| crystal | symmetry | functional | n(Rb 4p) per atom summed over filled states | centre of gravity of the occupied Rb 4p states with respect to the top of the valence band [eV] | n(Np 6d) per atom summed over filled states | n(Np 5f) per atom summed over filled states | centre of gravity of the occupied Np 5f states with respect to the top of the valence band [eV] | n(Br 4p) per atom summed over filled states |
|---|---|---|---|---|---|---|---|---|
| RbMgNpBr6 | P-31c | r2SCAN+U | 6.0 | -10.39 | 1.7 | 4.2 | -0.33 | 5.5 |